r2SCAN gives Y2RuSi (P2_1/m) an Y 4d projected DOS at the Fermi level (states/eV per Y atom) of 0.53, a Ru 4d projected DOS at the Fermi level (states/eV per Ru atom) of 0.51 and a Si 3p projected DOS at the Fermi level (states/eV per Si atom) of 0.37. HSE06 + SOC predicts that holes in BaSnS3 (Pnma) has a maximum PF/τ at room temperature of 14 ×10¹⁰ W/(m K² s), a maximum PF/τ at 600 K of 26 ×10¹⁰ W/(m K² s) and a maximum PF/τ at 900 K of 35 ×10¹⁰ W/(m K² s). r²SCAN+SOC predicts that BaCaCu2AsP (C2/m) (remark: doubtful: it includes the strain energy of another functional's geometry) has a formation enthalpy of -0.93 eV/atom. r2SCAN gives CaPd15Bi4 (P4/mmm) a DOS at the Fermi level (SOC included) of 0.42 per eV per atom. r²SCAN+rVV10 predicts that Ca3Th2PuP6 (C2/m) has a maximum local spin magnetic moment μ_spin within a sphere of 4.25 Bohr magnetons. B1WC gives ScZrTaO6 (P4_2nm) a calculated band gap Eg of 4.74 eV. r2SCAN predicts that the neutral H interstitial (H_i) in TiNbMo6 (Amm2) (32-atom cell) has a largest displacement of a host atom of 0.073 angstrom. HSE06 gives La2NiScS5 (Cmc2_1) a calculated minimum direct energy gap of 0.38 eV. LDA predicts that CeCoSi (P4/nmm) has a net spin moment of 0.32 μ_B/atom. r²SCAN with HSE06 band edges predicts that Mg on Cu's site in Sr9Cu2Zn4O14 (C2/m) (in the growth that favours it most) (remark: further charges may be stable) has an energy of formation for net charge +1 with the electron chemical potential at the VBM of 0.49 eV, an energy of formation for net charge 0 with the electron chemical potential at the VBM of 4.00 eV and an energy of formation for net charge -1 with the electron chemical potential at the VBM of 7.50 eV. r2SCAN gives Be2Ge2AsP3 (C2) (at 300 K) a 50% thermal conductivity accumulation frequency at 100 nm grain size of 97 cm⁻¹ and a 90% thermal conductivity accumulation frequency at 100 nm grain size of 228 cm⁻¹. PET-OMAD-S (machine-learned potential) gives InAlGa2P4 (Amm2) (on the lattice of InAlGa2As4) a min. optical phonon freq. at Γ (imag. as negative) of 67.58 cm⁻¹.